We ran r2SCAN+rVV10 shifted to the HSE06 gap on C19H17N (space group P21) and found that its refractive index at long wavelengths is 1.84, its electronic permittivity is 3.37, its refractive index at 589 nm is 1.91, its birefringence at long wavelengths is 0.258, its birefringence at 589 nm is 0.302 and its Abbe number is 16.

When Na2FeIrO6 (space group Cm) is calculated with r2SCAN+U, the bulk modulus is 135 GPa.

We ran r2SCAN on Zr3SiC (space group Cmcm) and found that its states at the Fermi level per eV per atom of its element (Zr 4d) is 0.71, its states at the Fermi level per eV per atom of its element (Si 3p) is 0.18 and its states at the Fermi level per eV per atom of its element (C 2p) is 0.088.

When Ti2AlC(0001) on CuGaSe2(110) is calculated with r2SCAN+rVV10, the shortest distance across is 2.50 Å and the interface dipole is 0.54 eV.